Calculated properties

[SevenNet-0 (machine-learned potential)] trigonal NbLiO3: unit cell volume (hexagonal axes, Z = 6) = 334.1 Å³
[r2SCAN+U] V3MgO8 (P21/c, #14): unit cell volume = 595.7 Å³, number of atoms in the cell = 48
[DFT-LDA] B3AlN4 (P3m1): unit cell volume (Z = 1) = 54.52 Å³
[PET-OMAD-S (machine-learned potential)] MgLa2O4 (Imma): unit cell volume = 447.0 Å³, number of atoms in the cell = 28